Simulation summary

| Formula | Symmetry | Method | Result |
|---|---|---|---|
| CoFeAlS4 | P4122 | r²SCAN | average partial charge on cobalt by Bader partitioning 0.83 e; average partial charge on iron by Bader partitioning 1.09 e; average partial charge on aluminum by Bader partitioning 2.35 e; average partial charge on sulfur by Bader partitioning -1.07 e |
| Cs3PdH5 | P4/mbm | r²SCAN | average partial charge on cesium by Bader partitioning 0.79 e; average partial charge on palladium by Bader partitioning -0.07 e; average partial charge on hydrogen by Bader partitioning -0.46 e |
| Cu4Hf3Si4 | Immm | r²SCAN | average partial charge on hafnium by Bader partitioning 1.68 e; average partial charge on copper by Bader partitioning -0.70 e; average partial charge on silicon by Bader partitioning -0.56 e |
| ordered BaSe0.75S0.25 | Pmmm | r²SCAN+rVV10 | average partial charge on barium by Bader partitioning 1.45 e; average partial charge on selenium by Bader partitioning -1.44 e; average partial charge on sulfur by Bader partitioning -1.48 e |
| CuTmSb2 | P4/nmm | r²SCAN | average partial charge on thulium by Bader partitioning 1.62 e; average partial charge on copper by Bader partitioning -0.11 e; average partial charge on antimony by Bader partitioning -0.76 e |
| CuNi2Sc2 | Immm | r²SCAN | average partial charge on scandium by Bader partitioning 1.51 e; average partial charge on nickel by Bader partitioning -1.15 e; average partial charge on copper by Bader partitioning -0.71 e |
| HfCoPdZn | F-43m | r²SCAN | average partial charge on hafnium by Bader partitioning 1.64 e; average partial charge on cobalt by Bader partitioning -0.51 e; average partial charge on palladium by Bader partitioning -1.20 e; average partial charge on zinc by Bader partitioning 0.07 e |
| TaLi3O4 | P2/c | r²SCAN | average partial charge on lithium by Bader partitioning 0.90 e; average partial charge on tantalum by Bader partitioning 2.93 e; average partial charge on oxygen by Bader partitioning -1.41 e |